Q: What does HSE06 + spin-orbit coupling give for conduction-band electrons in tetragonal Cu2HgO4 (space group I41/a)?
A: The Seebeck coefficient (1e+18 cm⁻³ doping, 900 K) is -705 μV/K, the Seebeck coefficient (1e+19 cm⁻³ doping, 900 K) is -507 μV/K, the Seebeck coefficient (1e+20 cm⁻³ doping, 900 K) is -310 μV/K and the Seebeck coefficient (1e+21 cm⁻³ doping, 900 K) is -124 μV/K.

Q: What does HSE06 + spin-orbit coupling give for p-type transport in monoclinic CsYMo2O8 (space group P2/c)?
A: The Seebeck coefficient (1e+18 cm⁻³ doping, 900 K) is 820 μV/K, the Seebeck coefficient (1e+19 cm⁻³ doping, 900 K) is 621 μV/K, the Seebeck coefficient (1e+20 cm⁻³ doping, 900 K) is 423 μV/K and the Seebeck coefficient (1e+21 cm⁻³ doping, 900 K) is 222 μV/K.

Task: estimate the r²SCAN + spin-orbit coupling result for p-type transport in tetragonal magnesium molybdate (space group I41/amd).
Answer: Seebeck coefficient (1e+18 cm⁻³ doping, 900 K) 899 μV/K, Seebeck coefficient (1e+19 cm⁻³ doping, 900 K) 700 μV/K, Seebeck coefficient (1e+20 cm⁻³ doping, 900 K) 502 μV/K and Seebeck coefficient (1e+21 cm⁻³ doping, 900 K) 304 μV/K

Q: What does HSE06 + spin-orbit coupling give for conduction-band electrons in cubic zinc polonide (space group F-43m)?
A: The Seebeck coefficient (1e+18 cm⁻³ doping, 900 K) is -66 μV/K and the Seebeck coefficient (1e+19 cm⁻³ doping, 900 K) is -90 μV/K.

Task: estimate the r²SCAN + spin-orbit coupling result for conduction-band electrons in triclinic C26H32N4O8Zn (space group P-1).
Answer: Seebeck coefficient (1e+18 cm⁻³ doping, 900 K) -742 μV/K, Seebeck coefficient (1e+19 cm⁻³ doping, 900 K) -544 μV/K, Seebeck coefficient (1e+20 cm⁻³ doping, 900 K) -345 μV/K and Seebeck coefficient (1e+21 cm⁻³ doping, 900 K) -138 μV/K

Task: estimate the r²SCAN + spin-orbit coupling result for conduction-band electrons in orthorhombic Pd3Si (space group Pnma) (remark: The undoped crystal's own electrons and holes change the coefficient by 10 μV/K or more up to 10²¹ per cm³ at 300 K, up to 10²¹ at 600 K and up to 10²¹ at 900 K, and the second set's often at heavier doping and lower temperature too. Those values, of which some even have their sign reversed, hang on the overlap, and on giving electrons and holes the same relaxation time).
Answer: Seebeck coefficient (1e+18 cm⁻³ doping, 900 K) 4 μV/K, Seebeck coefficient (1e+19 cm⁻³ doping, 900 K) 3 μV/K, Seebeck coefficient (1e+20 cm⁻³ doping, 900 K) 2 μV/K and Seebeck coefficient (1e+21 cm⁻³ doping, 900 K) -6 μV/K

Q: What does r²SCAN + spin-orbit coupling give for p-type transport in monoclinic AgC5O3NH4S (space group C2) (remark: The holes are so heavy that they may hop rather than move in bands, which the calculation assumes)?
A: The Seebeck coefficient (1e+18 cm⁻³ doping, 900 K) is 791 μV/K, the Seebeck coefficient (1e+19 cm⁻³ doping, 900 K) is 592 μV/K, the Seebeck coefficient (1e+20 cm⁻³ doping, 900 K) is 394 μV/K and the Seebeck coefficient (1e+21 cm⁻³ doping, 900 K) is 192 μV/K.

Task: estimate the r²SCAN + spin-orbit coupling result for conduction-band electrons in WC-type niobium mononitride (remark: The undoped crystal's own electrons and holes change the coefficient by 10 μV/K or more up to 10²¹ per cm³ at 300 K, up to 10²¹ at 600 K and up to 10²¹ at 900 K, and the second set's often at heavier doping and lower temperature too. Those values, of which some even have their sign reversed, hang on the overlap, and on giving electrons and holes the same relaxation time. r2SCAN can close a real gap. HSE06 gives these bands no gap).
Answer: Seebeck coefficient (1e+18 cm⁻³ doping, 900 K) 61 μV/K, Seebeck coefficient (1e+19 cm⁻³ doping, 900 K) 60 μV/K, Seebeck coefficient (1e+20 cm⁻³ doping, 900 K) 54 μV/K and Seebeck coefficient (1e+21 cm⁻³ doping, 900 K) -26 μV/K

Task: estimate the r²SCAN + spin-orbit coupling result for p-type transport in trigonal La3Ga3Al2SnO14 (space group P321).
Answer: Seebeck coefficient (1e+18 cm⁻³ doping, 900 K) 834 μV/K, Seebeck coefficient (1e+19 cm⁻³ doping, 900 K) 635 μV/K, Seebeck coefficient (1e+20 cm⁻³ doping, 900 K) 437 μV/K and Seebeck coefficient (1e+21 cm⁻³ doping, 900 K) 239 μV/K

Task: estimate the r²SCAN + spin-orbit coupling result for conduction-band electrons in tetragonal InAsS4 (space group I-4).
Answer: Seebeck coefficient (1e+18 cm⁻³ doping, 900 K) -630 μV/K, Seebeck coefficient (1e+19 cm⁻³ doping, 900 K) -433 μV/K, Seebeck coefficient (1e+20 cm⁻³ doping, 900 K) -243 μV/K and Seebeck coefficient (1e+21 cm⁻³ doping, 900 K) -104 μV/K

Q: What does r²SCAN + spin-orbit coupling give for p-type transport in hexagonal calcium sulphate (space group P6222)?
A: The Seebeck coefficient (1e+18 cm⁻³ doping, 900 K) is 810 μV/K, the Seebeck coefficient (1e+19 cm⁻³ doping, 900 K) is 612 μV/K, the Seebeck coefficient (1e+20 cm⁻³ doping, 900 K) is 414 μV/K and the Seebeck coefficient (1e+21 cm⁻³ doping, 900 K) is 219 μV/K.

Task: estimate the r²SCAN + spin-orbit coupling result for conduction-band electrons in tetragonal SrGa2Te4 (space group I422) (remark: The undoped crystal's own electrons and holes change the coefficient by 10 μV/K or more up to 10¹⁸ per cm³ at 600 K and up to 10¹⁹ at 900 K, and the second set's often at heavier doping and lower temperature too. Those values hang on the gap, and on giving electrons and holes the same relaxation time. r2SCAN usually makes a gap too narrow. HSE06 gives these bands a gap of 0.71 eV).
Answer: Seebeck coefficient (1e+18 cm⁻³ doping, 900 K) -167 μV/K, Seebeck coefficient (1e+19 cm⁻³ doping, 900 K) -223 μV/K and Seebeck coefficient (1e+20 cm⁻³ doping, 900 K) -94 μV/K